DFT results

[r2SCAN] Al2SiS (I-42d): valence-band separation Ev1 − Ev2 = 0.00 eV
[r²SCAN+rVV10] CsHgAsSe3 (P2_1/c): average QTAIM atomic volume of Cs = 39.2 Å³, average QTAIM atomic volume of Hg = 26.1 Å³, average QTAIM atomic volume of As = 21.5 Å³, average QTAIM atomic volume of Se = 34.9 Å³
[r2SCAN] CsNa4Au3F12 (Im-3): ηQ(F) = 0.11
[r2SCAN] VMo2NiP4 (P-3m1): Bader partial charge averaged over V sites = 1.19 e, Bader partial charge averaged over Mo sites = 0.87 e, Bader partial charge averaged over Ni sites = 0.21 e, Bader partial charge averaged over P sites = -0.79 e
[r²SCAN+U] Ba2YMoO6 (C2/m): energy above the hull (EAH) = 0.0 meV per atom, ρ = 6.20 g cm⁻³
[r2SCAN] In6WO12 (R-3), In 3d core level, reference: indium, in space group 139: VBM-referenced binding energy (BE) = 442.39 eV, core-level shift (CLS) = -1.51 eV, initial-state contribution to the core-level shift = -3.14 eV, final-state contribution to the CLS = 1.63 eV
[r²SCAN+U] trirutile LiNiFeF6 (P4_2nm): magnetic Curie temperature = 77 K, mean-field ordering temperature = 133 K, ΘCW = -92 K, energy span of the magnon dispersion = 34 meV, spin wave stiffness D = 59 meV Å², A_exch = 0.73 pJ/m
[r²SCAN+U] TlNpCl5 (C2/c): Bader partial charge averaged over Tl sites = 0.82 e, Bader partial charge averaged over Np sites = 2.35 e, Bader partial charge averaged over Cl sites = -0.63 e
[r2SCAN] Zr2GeO2 (Cmcm): enthalpy of formation = -2.48 eV per atom
[r²SCAN+U] MgNiGeO4 (Pnma) (remark: the magnetic order is undecided): max. atomic moment = 1.70 μB, magnetic polarization J = 0.31 T, energetic preference for ferromagnetism over the lowest-lying alternative ordering = 0.0 meV per magnetic atom
[r²SCAN+U] Fr2LiMoF6 (Fm-3m): electric field gradient Vzz at Fr = 0.00 ×10²¹ V/m², electric field gradient Vzz at Li = 0.00 ×10²¹ V/m², electric field gradient Vzz at Mo = 0.00 ×10²¹ V/m², electric field gradient Vzz at F = 8.94 ×10²¹ V/m², ηQ(F) = 0.00
[r2SCAN] VAu8Al2 (Cm): Fermi-level density of states g(EF) in the presence of SOC = 0.35 per eV per atom
[PBEsol] RuCu4Au4 (I4/mmm): net spin moment = 0.07 μB/atom
[r2SCAN] Sc4NiIr3 (I4/mmm): phonon-limited basal-plane resistivity at 300 K = 13.94 μΩ cm, c-axis resistivity due to electron-phonon scattering at 300 K = 4.939 μΩ cm, electron-phonon coupling parameter = 0.139, 300 K electron mean free path = 18.53 nm
[r²SCAN with HSE06 band edges] SrAl2O4 (P21), interstitial Al (remark: further charges may be stable): free-to-bound emission linewidth at 300 K (hole capture in charge state +1) = 0.74 eV
[r2SCAN] Ca6ZrO8 (Fm-3m): shear modulus G = 73.3 GPa, Young's modulus = 179 GPa, Poisson's coefficient ν = 0.22, ρ = 3.51 g cm⁻³, hydrostatic bulk modulus = 108 GPa, A^U = 0.00
[r²SCAN+rVV10] a-Hf18.9Si11.7La5.8O50.9N12.7 (remark: a learned potential made the glass): average Born effective charge of Hf = 4.65 e, average Born effective charge of La = 4.22 e, average Born effective charge of N = -2.75 e, average Born effective charge of O = -2.30 e, average Born effective charge of Si = 3.38 e
[r2SCAN] Na4ZnU3N8 (R-3m): calculated energy band gap = 1.20 eV
[r²SCAN shifted to the HSE06 gap] LiNbSe3 (Cc): lowest photon energy with direct absorption coefficient α_dir ≥ 10 μm⁻¹ = 1.73 eV, theoretical maximum power conversion efficiency of a 0.5 μm thick solar cell from direct absorption = 29.6 %
[r2SCAN] interstitial Br at the Ge/Si0.25Ge0.75(001) interface, 1.59×10¹⁴/cm² (remark: the alloy is an ordered stand-in): impurity segregation energy (interface minus bulk Si0.25Ge0.75) = -0.14 eV
[PBEsol] NbAl6 (C2/m), ε_[001] = -1.6%, uniaxial: DOS near EF (about ±0.2 eV) = 0.496 states/eV per atom, strain energy = 2.285 meV per atom, axial stress under uniaxial loading (tensile positive) = -2.626 GPa
[HSE06] BaTi2O5 (Pnma), (010) surface, ending in BaTi2O5 over BaTi2O5, from the bulk band edges: surface electron affinity (EA) = 2.04 eV
[r2SCAN] Ca2Cu3Zn4 (Fmmm): colour parameter L* = 87, a* = 0.00, b* (CIELAB color) = 0.00, metric chroma C*ab = 0.00
[r2SCAN] SrInAl (Pnma): volume = 27.3 Å^3/atom